At the DFT (r2SCAN) level, AuSe2Cl in Cmcm (temperature: 300) shows a zero-doping thermoelectric power at 300 K common to the two scattering models of 2 μV K⁻¹.